Mg3Cd3As4 (space group P-42m) was studied in PET-OMat-S (machine-learned potential), where its unit cell volume (10 atoms) equals 255.8 Å³. Within r2SCAN+D3(BJ), 2H-NbS2 is found to have a unit cell volume of 115.0 Å³ and a number of formula units Z of 2. Within r2SCAN, tetragonal Cu2Se (space group P4_32_12) is found to have a unit cell volume of 196.1 Å³ and a number of atoms in the cell of 12. famatinite Cu3SbS4 was studied in PBE, where its unit cell volume (16 atoms) equals 319.5 Å³ and its volume per atom equals 19.97 Å³. Within PET-MAD-S 1.6 (machine-learned potential), monoclinic Fr3AtI2Br3Cl3 (space group Cm) is found to have a unit cell volume (Z = 2) of 925.1 Å³. cubic Pb2HfCaO6 (space group F-43m) was studied in PBEsol, where its unit cell volume (40 atoms) equals 569.4 Å³ and its volume per atom equals 14.23 Å³. Within SOGGA11, Sr6ZrO8 (space group Fm-3m) is found to have a unit cell volume of 1091 Å³, a number of atoms in the cell of 60 and a volume per atom of 18.18 Å³. hexagonal Ir6CeB5 (space group P-6) was studied in r2SCAN, where its unit cell volume (12 atoms) equals 146.2 Å³.